DFT results

Mg2SnSiAs4 (I-4, No. 82), vanadium-on-Sn substitution
functional: r2SCAN+rVV10 with HSE06 band edges
E(+1/0) - E_VBM: 0.15 eV
E_CBM - E(+1/0): 1.74 eV
E(0/−1) - E_VBM: 0.84 eV
E_CBM - E(0/−1): 1.05 eV

CuGaTeS (Cc, No. 9), S monovacancy
functional: HSE06
remark: further charges may be stable
E(+2/0) - E_VBM: 0.13 eV
E_CBM - E(+2/0): 1.49 eV
E(0/−2) - E_VBM: 1.08 eV
E_CBM - E(0/−2): 0.55 eV

Bi2O2(SO4) (C2/c, No. 15), Pb-on-Bi substitution
functional: HSE06
E(+1/−1) - E_VBM: 0.88 eV
E_CBM - E(+1/−1): 3.16 eV

Pa3Rh3Sb4 (I-43d, No. 220), Se-on-Sb substitution
functional: DD-RSH-CAM
remark: further charges may be stable
E(+1/0) - E_VBM: 0.24 eV
E_CBM - E(+1/0): 0.49 eV